Task: estimate the r2SCAN+rVV10 result for Sr2MnAs2 (Ibam).
Answer: bulk over shear modulus 1.84, longitudinal sound speed 4.28 km/s, transverse sound speed 2.40 km/s, mean sound speed 2.67 km/s, Debye temperature 266 K and minimum lattice thermal conductivity 0.56 W/(m K)

Task: estimate the r2SCAN result for Sr3Mg2Zn2 (Pbcm).
Answer: energy above hull 45 meV/atom, cohesive energy 1.80 eV/atom and density 3.33 g/cm³

Q: What does r2SCAN give for Ti8CoOs3 (P4/mmm)?
A: The volume is 15 Å³/atom.

Q: What does r2SCAN give for GaAl (P-1)?
A: The volume is 17 Å³/atom.

Task: estimate the r2SCAN with HSE06 band edges result for the point defect Li_Zn in ZnAu2F8 (P21/c) (in the growth limit that most favours this defect) (remark: further charges may be stable).
Answer: formation energy with Fermi level in mid gap 0.41 eV

Q: What does r2SCAN+rVV10 give for LiAgHg2CdTe4 (P-42m)?
A: The shear modulus is 13 GPa and the Young's modulus is 36 GPa.

Q: What does r2SCAN give for LuOs3B2 (P6/mmm)?
A: The shear modulus is 136 GPa, the Young's modulus is 350 GPa, the Poisson ratio is 0.29, the density is 16.2 g/cm³, the hydrostatic bulk modulus is 280 GPa and the universal anisotropy index is 0.22.

Q: What does r2SCAN+rVV10 give for CuC10N4H4S4Cl2 (P-1)?
A: The calculated band gap is 0.3 eV.